Crystal	Space group	Functional	Remark	Result
NiPdSn$_4$	P4/mmm, tetragonal	r²SCAN	-	magnetic moment 0.00 μB per formula unit
PdZrCl$_6$	C2/m, monoclinic	HSE06+D3	-	magnetic moment 0.00 μB/formula unit
PaUO$_5$	Ima2, orthorhombic	r²SCAN+rVV10	the magnetic order is undecided	magnetic moment 1.00 μB/formula unit
CdSbS$_2$Cl	Pnma, orthorhombic	HSE06	-	total spin moment per formula unit 0.00 μB